Calculated properties

RbCaI3 in Pnma
functional: r²SCAN+rVV10
net moment: 0.00 μB per atom